DFT results

Q: What does PET-OMat-S (machine-learned potential) give for tetragonal Co3Zn (P4/mmm)?
A: The unit cell volume (Z = 1) is 45.93 Å³ and the volume per atom is 11.48 Å³.

Q: What does r²SCAN give for monoclinic CsKSnS3 (C2/m)?
A: The volume of the unit cell is 807.8 Å³ and the number of formula units Z is 4.

Q: What does SCAN+rVV10 give for tetragonal RbK2CuSe2 (I4/mmm)?
A: The volume of the unit cell (12 atoms) is 445.6 Å³ and the volume per atom is 37.13 Å³.

Q: What does SevenNet-0 (machine-learned potential) give for orthorhombic Ni2CuAl3 (Cmmm)?
A: The unit-cell volume (Z = 2) is 150.1 Å³.

Task: estimate the r²SCAN result for rhombohedral BaSrSbI (R3m).
Answer: cell volume (hexagonal axes, Z = 3) 519.8 Å³ and volume per atom 43.32 Å³

Task: estimate the GGA-PBEsol result for Nb2VCN2 (I4mm).
Answer: cell volume V (Z = 2) 121.2 Å³

Task: estimate the r²SCAN+rVV10 result for monoclinic Ge6SiAs4 (Cm).
Answer: unit cell volume (Z = 2) 501.2 Å³ and volume per atom 22.78 Å³

Task: estimate the PET-OMat-S (machine-learned potential) result for orthorhombic Mn3Zn2Al (Cmmm).
Answer: volume of the unit cell 161.4 Å³ and number of atoms in the cell 12